Calculated properties

## Ta7B4C4 in Immm, no. 71
r²SCAN results
formation enthalpy: -0.77 eV/atom

## CaTeO3 in P21, no. 4
r2SCAN+rVV10 results
formation enthalpy: -2.16 eV/atom
lab value: CaTeO3 (phase not stated): formation enthalpy = -1123 kJ/mol

## BaC2O5 in C2/c, no. 15
HSE results
formation enthalpy: -1.93 eV/atom

## gadolinium oxide Gd3O4 in Pnma, no. 62
r²SCAN results
formation enthalpy: -3.45 eV/atom

## intermetallic MgPbBi2 in P4/mmm, no. 123
PET-OMat-S (machine-learned potential) results
formation enthalpy: 0.00 eV/atom

## Cu2ZnBSe3Cl in Pmn21, no. 31
HSE results
formation enthalpy: -0.47 eV/atom

## yttrium gallium carbide Y4Ga2C in I4/mmm, no. 139
r²SCAN results
formation enthalpy: -0.55 eV/atom

## Cs2MgSn in Cmcm
r²SCAN results
formation enthalpy: -0.25 eV/atom

## chromium vanadium molybdenum oxide CrVMoO6 in P42nm, no. 102
r2SCAN+U results
formation enthalpy: -2.26 eV/atom

## intermetallic La3Mg4Sn4 in Immm, no. 71
r²SCAN results
formation enthalpy: -0.63 eV/atom

## Cu3AsSe2S2 in Cmm2, no. 35
GGA-PBEsol results
formation enthalpy: -0.18 eV/atom

## AmPt6B2 in P6/mmm
r²SCAN results
formation enthalpy: -0.64 eV/atom

## YSbO4 in C2/c
r²SCAN results
formation enthalpy: -2.59 eV/atom

## Al0.125Sc1.875O3 in Ia-3, no. 206, random solid solution
r²SCAN results
remark: The cell didn't keep the structure that is given, since the atoms of one kind of site moved 0.12 Å together, so its values are those of a distorted form
formation enthalpy: -3.81 eV/atom

## monoclinic Cu6Sn5
r2SCAN+rVV10, corrected for spin-orbit coupling results
formation enthalpy: 0.00 eV/atom
lab value: formation enthalpy = -77.4 kJ/mol (η', 298 K)

## barium cerium silver selenide BaCeAgSe3 in Cmcm, no. 63
r2SCAN+rVV10 results
formation enthalpy: -1.82 eV/atom